Q: What does r2SCAN+rVV10 give for C14H13NOS (P21)?
A: The minimum H–O interatomic distance is 0.97 Å, the minimum C–H interatomic distance is 1.08 Å, the minimum C–N interatomic distance is 1.28 Å, the C–C nearest-neighbor distance is 1.37 Å and the minimum C–S interatomic distance is 1.71 Å.

Q: What does r2SCAN give for CaMgGa (P-62m)?
A: The minimum Mg–Ga interatomic distance is 2.84 Å and the minimum Ca–Ga interatomic distance is 3.15 Å.

Task: estimate the r2SCAN+rVV10 result for Ce2H2IBr3 (P3m1).
Answer: minimum Ce–H interatomic distance 2.35 Å, minimum Ce–Br interatomic distance 3.03 Å and minimum H–I interatomic distance 3.20 Å

Task: estimate the r2SCAN result for La2Pd2Ge (Immm).
Answer: Pd–Pd nearest-neighbor distance 2.74 Å, minimum Pd–Ge interatomic distance 2.77 Å and minimum La–Pd interatomic distance 2.95 Å

Task: estimate the r2SCAN result for intermetallic MgRhCu₂ (F4̄3m).
Answer: minimum Mg–Cu interatomic distance 2.58 Å, minimum Mg–Rh interatomic distance 2.58 Å and minimum Rh–Cu interatomic distance 2.58 Å

Q: What does r2SCAN give for Cr2Mn3Ga (P4/mmm)?
A: The minimum Cr–Mn interatomic distance is 2.62 Å and the minimum Mn–Ga interatomic distance is 2.67 Å.

Q: What does r2SCAN+U give for Rb4CoO4 (P-1)?
A: The minimum Co–O interatomic distance is 1.81 Å and the minimum Rb–O interatomic distance is 2.70 Å.

Q: What does r2SCAN+rVV10 give for La8As3TeSe4 (R-3m)?
A: The minimum La–Se interatomic distance is 2.99 Å, the minimum La–As interatomic distance is 3.04 Å and the minimum La–Te interatomic distance is 3.18 Å.

Q: What does r2SCAN give for Cs₃Nd₂DyO₆ (cesium neodymium dysprosium oxide) (C2/m)?
A: The minimum Dy–O interatomic distance is 2.33 Å, the minimum Nd–O interatomic distance is 2.43 Å and the minimum Cs–O interatomic distance is 3.07 Å.

Task: estimate the r2SCAN result for Nb2CoIr5 (Amm2).
Answer: Ir–Ir nearest-neighbor distance 2.67 Å, minimum Co–Ir interatomic distance 2.69 Å and minimum Nb–Ir interatomic distance 2.70 Å

Task: estimate the r2SCAN result for β-TiAl₂O₅.
Answer: minimum Al–O interatomic distance 1.83 Å and minimum Ti–O interatomic distance 1.83 Å

Q: What does r2SCAN give for Ba3In4Ge4 (Immm)?
A: The Ge–Ge nearest-neighbor distance is 2.60 Å, the minimum In–Ge interatomic distance is 2.87 Å and the minimum Ba–Ge interatomic distance is 3.38 Å.

Q: What does r2SCAN give for intermetallic Nb₆MoRu₃ (P2₁/m)?
A: The minimum Nb–Ru interatomic distance is 2.69 Å, the Nb–Nb nearest-neighbor distance is 2.73 Å and the minimum Nb–Mo interatomic distance is 2.75 Å.

Q: What does r2SCAN+rVV10 give for C₁₀H₁₀N₄O₈U (P1̄)?
A: The minimum O–H interatomic distance is 0.97 Å, the minimum C–H interatomic distance is 1.08 Å, the minimum C–O interatomic distance is 1.23 Å, the minimum C–N interatomic distance is 1.33 Å and the minimum U–O interatomic distance is 1.77 Å.

Task: estimate the r2SCAN result for PuWB₄ (plutonium tungsten boride) (Pbam).
Answer: B–B nearest-neighbor distance 1.77 Å, minimum W–B interatomic distance 2.36 Å and minimum Pu–B interatomic distance 2.70 Å

Task: estimate the r2SCAN+rVV10 result for C₂₈H₁₂F₄N₄O₂S₂ (P1̄).
Answer: minimum C–H interatomic distance 1.08 Å, minimum C–N interatomic distance 1.16 Å, minimum C–F interatomic distance 1.33 Å, minimum C–O interatomic distance 1.34 Å, C–C nearest-neighbor distance 1.36 Å and minimum C–S interatomic distance 1.73 Å